Q: What does r2SCAN give for Zr5ZnSi3 (P63/mcm)?
A: The ε_2^inter(0.5 eV) is 57, the ε_2^inter(0.75 eV) is 28, the ε_2^inter(1 eV) is 23, the ε_2^inter(1.25 eV) is 23, the ε_2^inter(1.5 eV) is 20 and the ε_2^inter(2 eV) is 18.

Q: What does r2SCAN give for SrBe13 (Fm-3c)?
A: The ε_2^inter(0.5 eV) is 33, the ε_2^inter(0.75 eV) is 25, the ε_2^inter(1 eV) is 26, the ε_2^inter(1.25 eV) is 35, the ε_2^inter(1.5 eV) is 32 and the ε_2^inter(2 eV) is 22.

Q: What does r2SCAN give for LuRu2Si2 (I4/mmm)?
A: The ε_2^inter(0.5 eV) is 38, the ε_2^inter(0.75 eV) is 31, the ε_2^inter(1 eV) is 25, the ε_2^inter(1.25 eV) is 17, the ε_2^inter(1.5 eV) is 9.9 and the ε_2^inter(2 eV) is 15.

Q: What does r2SCAN give for Pd2Cu5Al (Pbam)?
A: The ε_2^inter(3 eV) is 8.9 and the ε_2^inter(5 eV) is 5.8.

Q: What does r2SCAN give for TcAuAl2 (P4/mmm)?
A: The ε_2^inter(0.5 eV) is 15, the ε_2^inter(0.75 eV) is 13, the ε_2^inter(1 eV) is 12, the ε_2^inter(1.25 eV) is 10, the ε_2^inter(1.5 eV) is 14 and the ε_2^inter(2 eV) is 17.

Q: What does r2SCAN give for Li2AgSn (Fm-3m)?
A: The ε_2^inter(0.5 eV) is 28, the ε_2^inter(0.75 eV) is 26, the ε_2^inter(1 eV) is 9.9, the ε_2^inter(1.25 eV) is 4.1, the ε_2^inter(1.5 eV) is 9.0 and the ε_2^inter(2 eV) is 13.

Q: What does r2SCAN give for Al3Si (Pm-3m)?
A: The ε_2^inter(3 eV) is 8.8 and the ε_2^inter(5 eV) is 1.9.

Task: estimate the r2SCAN result for Mg5TaIr6 (Immm).
Answer: ε_2^inter(0.5 eV) 71, ε_2^inter(0.75 eV) 41, ε_2^inter(1 eV) 19, ε_2^inter(1.25 eV) 15, ε_2^inter(1.5 eV) 16 and ε_2^inter(2 eV) 19

Task: estimate the r2SCAN result for SrAcPt2 (Amm2).
Answer: ε_2^inter(0.5 eV) 20, ε_2^inter(0.75 eV) 17, ε_2^inter(1 eV) 9.9, ε_2^inter(1.25 eV) 9.0, ε_2^inter(1.5 eV) 12 and ε_2^inter(2 eV) 14

Task: estimate the r2SCAN result for Sr4In2N (I4_1/amd).
Answer: ε_2^inter(0.5 eV) 5.4, ε_2^inter(0.75 eV) 8.6, ε_2^inter(1 eV) 9.6, ε_2^inter(1.25 eV) 17, ε_2^inter(1.5 eV) 18 and ε_2^inter(2 eV) 17

Task: estimate the r2SCAN result for TiTa2Mo6 (P-31m).
Answer: ε_2^inter(0.5 eV) 74, ε_2^inter(0.75 eV) 50, ε_2^inter(1 eV) 40, ε_2^inter(1.25 eV) 39, ε_2^inter(1.5 eV) 33 and ε_2^inter(2 eV) 25

Task: estimate the r2SCAN result for MgAu2Zn4 (R-3m).
Answer: ε_2^inter(3 eV) 12 and ε_2^inter(5 eV) 3.4

Task: estimate the r2SCAN result for Yb (P6_3/mmc).
Answer: ε_2^inter(3 eV) 7.5 and ε_2^inter(5 eV) 1.4

Q: What does r2SCAN give for TiV4Ru5 (P4/mmm)?
A: The ε_2^inter(0.5 eV) is 98, the ε_2^inter(0.75 eV) is 46, the ε_2^inter(1 eV) is 29, the ε_2^inter(1.25 eV) is 26, the ε_2^inter(1.5 eV) is 29 and the ε_2^inter(2 eV) is 34.

Task: estimate the r2SCAN result for La2Rh4AuGe3 (P-4m2).
Answer: ε_2^inter(0.5 eV) 71, ε_2^inter(0.75 eV) 44, ε_2^inter(1 eV) 37, ε_2^inter(1.25 eV) 30, ε_2^inter(1.5 eV) 23 and ε_2^inter(2 eV) 18

Q: What does r2SCAN give for Sr2Ag3Zn4Ga (P-4m2)?
A: The ε_2^inter(0.5 eV) is 96, the ε_2^inter(0.75 eV) is 50, the ε_2^inter(1 eV) is 44, the ε_2^inter(1.25 eV) is 34, the ε_2^inter(1.5 eV) is 23 and the ε_2^inter(2 eV) is 15.